Simulation summary

r2SCAN+U predicts that alpha-O4TeV in P21/c (temperature: 600 K) has a phonon frequency at 50% of cumulative κ_lat (grain size 100 nm) of 68 cm-1 and a phonon frequency at 90% of cumulative κ_lat (grain size 100 nm) of 243 cm-1.